First-principles data

| formula | space group | system | method | result |
|---|---|---|---|---|
| GaS | Pnnm | -1% uniaxial strain along [100] | DFT-PBEsol | energy relative to the unstrained structure -0.010 meV per atom; σ_uniaxial (tensile > 0) 0.007 GPa |
| tetragonal CoRhPd2As2 | P-4m2, #115 | - | DFT (r2SCAN) | bulk elastic modulus 170 GPa |
| rhombohedral CsV3Br12 | R3c, #161 | - | r²SCAN+U+rVV10 | mean Cs Bader volume 38.6 Å3; mean V Bader volume 11.1 Å3; mean Br Bader volume 40.7 Å3 |
| monoclinic Ba2Ca3Bi4 | P21/c, #14 | - | HSE06+SOC | undoped Seebeck coefficient at room temperature in the density-of-states scattering model 31 uV/K; undoped Seebeck coefficient at 600 K in the density-of-states scattering model 178 uV/K; undoped Seebeck coefficient at 900 K in the density-of-states scattering model 174 uV/K |